First-principles data

(101) AlH₄Na surface (I4₁/a), outermost layer Na, subsurface H, from the bulk band edges; r2SCAN meta-GGA; VBM depth below vacuum 5.98 eV
(102) Be₂SSe surface (I4̄2d); r2SCAN+rVV10; VBM depth below vacuum 6.48 eV
Ba5TeSe4 (Immm), (010) surface, ending in Ba5TeSe4 over Ba5TeSe4, from the bulk band edges; HSE06 hybrid DFT; VBM depth below vacuum 4.76 eV
(001) Ge₂O₇Sr₃ surface (I4/mmm); r2SCAN meta-GGA; VBM depth below vacuum 3.79 eV
KScMo2O8 (P-3m1), (0001) surface; r2SCAN+rVV10; VBM depth below vacuum 6.99 eV
(011) K₄P₂S₆·4H₂O surface (P2₁/c), outermost layer H, subsurface O, from the bulk band edges; r2SCAN meta-GGA; VBM depth below vacuum 4.46 eV
BaCaSi (Pnma), (101) surface; r2SCAN meta-GGA; VBM depth below vacuum 2.34 eV
Br₂O₂Pb₄S (C2/m), two-dimensional crystal, 2 monolayers; rVV10; VBM depth below vacuum 5.67 eV
(100) rock-salt CaTe surface; r2SCAN+rVV10; VBM depth below vacuum 4.87 eV
Ba2InAlSe5 (Cmc21), (130) surface, ending in 2 Se over 2 Se, from the bulk band edges; r2SCAN+rVV10; VBM depth below vacuum 5.60 eV
Mg5Se4S (Immm), (105) surface; r2SCAN+rVV10; VBM depth below vacuum 5.65 eV
ZnSc2O4 (Fd-3m), (100) surface; r2SCAN meta-GGA; VBM depth below vacuum 5.73 eV
(110) O₆Pb₂Ti surface (P4₂/mnm); r2SCAN+U; VBM depth below vacuum 7.41 eV
(010) CaO₁₂Sn₄Sr₃ surface (Pm), outermost layer O, subsurface O and 2 Sn, from the bulk band edges; HSE06 hybrid DFT; VBM depth below vacuum 6.98 eV
(010) BaNb₂O₆ surface (Pbam), outermost layer half a layer of Ba, subsurface O, from the bulk band edges; r2SCAN meta-GGA; VBM depth below vacuum 5.82 eV
(010) Ga₃InO₆ surface (P1̄); r2SCAN meta-GGA; VBM depth below vacuum 6.98 eV
(110) AsKO₅Tc surface (C2/c); r2SCAN meta-GGA; VBM depth below vacuum 4.35 eV
(110) CaHfO₅Si surface (C2/c), outermost layer O, subsurface CaSiO, O and O, from the bulk band edges; HSE06 hybrid DFT; VBM depth below vacuum 7.93 eV
(110) Al₄MgO₇ surface (C2/c), outermost layer O, subsurface Al, from the bulk band edges; HSE06 hybrid DFT; VBM depth below vacuum 7.98 eV
(001) MgSeO₃·2H₂O surface (P2₁/c), outermost layer O, subsurface OH, from the bulk band edges; HSE06 hybrid DFT; VBM depth below vacuum 8.10 eV
(010) Ba₂Ge₂Te₅ surface (Pna2₁), outermost layer Te, subsurface Ge, Te, Ba, Ba and Te, from the bulk band edges; HSE06 hybrid DFT; VBM depth below vacuum 5.03 eV
Ba3Tb4O9 (R32), (01-12) surface; r2SCAN meta-GGA (remark: 4f levels left out); VBM depth below vacuum 4.12 eV
Cu2MgSnSe4 (I-4), (110) surface, ending in Se over CuMg, from the bulk band edges; HSE06 hybrid DFT; VBM depth below vacuum 6.19 eV
(001) AsCl₄Cs surface (P2₁); r2SCAN meta-GGA; VBM depth below vacuum 6.98 eV